Calculated properties

crystal	symmetry	theory	result
hexagonal SrMgAg	P-62m, #189	r²SCAN	Vzz at the Sr nucleus -1.64 ×10²¹ V/m²; EFG asymmetry parameter η at the Sr site 0.95; unsigned quadrupole coupling constant (QCC) of Sr 12.1 MHz; frequency of the uppermost Sr NQR line 1.86 MHz; Vzz at the Mg nucleus 0.53 ×10²¹ V/m²; EFG asymmetry parameter η at the Mg site 0.84
Yb2AmTaO6	P21/c	r²SCAN	Vzz at the Ta nucleus -11.1 ×10²¹ V/m²; EFG asymmetry parameter η at the Ta site 0.59; unsigned quadrupole coupling constant (QCC) of Ta 854 MHz; frequency of the uppermost Ta NQR line 176 MHz
ZnGaAl2	P4/mmm	r²SCAN	Vzz at the Zn nucleus -1.31 ×10²¹ V/m²; EFG asymmetry parameter η at the Zn site 0.00; unsigned quadrupole coupling constant (QCC) of Zn 3.86 MHz; frequency of the uppermost Zn NQR line 1.16 MHz; Vzz at the Ga nucleus -1.97 ×10²¹ V/m²; EFG asymmetry parameter η at the Ga site 0.00
orthorhombic Y2Sc5Zr	Pbam, #55	r²SCAN	Vzz at the Y nucleus 1.18 ×10²¹ V/m²; EFG asymmetry parameter η at the Y site 0.14; Vzz at the Zr nucleus -3.51 ×10²¹ V/m²; EFG asymmetry parameter η at the Zr site 0.11; unsigned quadrupole coupling constant (QCC) of Zr 14.9 MHz; frequency of the uppermost Zr NQR line 4.47 MHz
monoclinic Np2VCl8	C2/m, #12	r2SCAN+U+rVV10	Vzz at the V nucleus 0.99 ×10²¹ V/m²; EFG asymmetry parameter η at the V site 0.81; unsigned quadrupole coupling constant (QCC) of V 1.25 MHz; frequency of the uppermost V NQR line 0.249 MHz
cubic Laves phase HoRh2	-	r²SCAN	Vzz at the Ho nucleus 0.00 ×10²¹ V/m²; Vzz at the Rh nucleus -5.68 ×10²¹ V/m²; EFG asymmetry parameter η at the Rh site 0.00
Cs2NaAlSb2	Ibam	r2SCAN+rVV10	Vzz at the Cs nucleus -3.97 ×10²¹ V/m²; EFG asymmetry parameter η at the Cs site 0.04; unsigned quadrupole coupling constant (QCC) of Cs 0.329 MHz; frequency of the uppermost Cs NQR line 0.071 MHz; Vzz at the Na nucleus 0.97 ×10²¹ V/m²; EFG asymmetry parameter η at the Na site 0.17
hexagonal Pd6GeAs2	P-62m, #189	r²SCAN	Vzz at the Ge nucleus -1.88 ×10²¹ V/m²; EFG asymmetry parameter η at the Ge site 0.00; unsigned quadrupole coupling constant (QCC) of Ge 8.92 MHz; frequency of the uppermost Ge NQR line 1.49 MHz; Vzz at the As nucleus 5.66 ×10²¹ V/m²; EFG asymmetry parameter η at the As site 0.00
tetragonal La2RuRhB2N2	P-4m2, #115	r²SCAN	Vzz at the La nucleus -6.91 ×10²¹ V/m²; EFG asymmetry parameter η at the La site 0.04; unsigned quadrupole coupling constant (QCC) of La 34.4 MHz; frequency of the uppermost La NQR line 7.37 MHz; Vzz at the Ru nucleus 12.6 ×10²¹ V/m²; EFG asymmetry parameter η at the Ru site 0.00
C10H12N2O10Zn2	P21/c	r2SCAN+rVV10	Vzz at the N nucleus -8.21 ×10²¹ V/m²; EFG asymmetry parameter η at the N site 0.49; unsigned quadrupole coupling constant (QCC) of N 4.06 MHz; frequency of the uppermost N NQR line 3.54 MHz; Vzz at the Zn nucleus 1.48 ×10²¹ V/m²; EFG asymmetry parameter η at the Zn site 0.38
hexagonal Hf3V2Ga3	P63/mcm, #193	r²SCAN	Vzz at the Hf nucleus -12.7 ×10²¹ V/m²; EFG asymmetry parameter η at the Hf site 0.49; unsigned quadrupole coupling constant (QCC) of Hf 1033 MHz; frequency of the uppermost Hf NQR line 216 MHz; Vzz at the V nucleus -3.55 ×10²¹ V/m²; EFG asymmetry parameter η at the V site 0.05
Y4GeBi2	I-42d	r2SCAN+rVV10	Vzz at the Y nucleus 2.30 ×10²¹ V/m²; EFG asymmetry parameter η at the Y site 0.95; Vzz at the Ge nucleus 8.05 ×10²¹ V/m²; EFG asymmetry parameter η at the Ge site 0.00; unsigned quadrupole coupling constant (QCC) of Ge 38.1 MHz; frequency of the uppermost Ge NQR line 6.36 MHz
hexagonal SrAg3Au2	P6/mmm, #191	r²SCAN	Vzz at the Sr nucleus 6.57 ×10²¹ V/m²; EFG asymmetry parameter η at the Sr site 0.00; unsigned quadrupole coupling constant (QCC) of Sr 48.5 MHz; frequency of the uppermost Sr NQR line 8.08 MHz; Vzz at the Ag nucleus 11.1 ×10²¹ V/m²; EFG asymmetry parameter η at the Ag site 0.45
trigonal RbPaV2O8	P-3m1, #164	r²SCAN	Vzz at the Rb nucleus -1.99 ×10²¹ V/m²; EFG asymmetry parameter η at the Rb site 0.00; unsigned quadrupole coupling constant (QCC) of Rb 6.43 MHz; frequency of the uppermost Rb NQR line 3.21 MHz; Vzz at the Pa nucleus -23.5 ×10²¹ V/m²; EFG asymmetry parameter η at the Pa site 0.00